DFT results

| formula | symmetry | functional | sizes of spin moments (with spin-orbit coupling, U) [μB] |
|---|---|---|---|
| K3Mg2USe6 | C2/m | r2SCAN+rVV10 | 1.22 |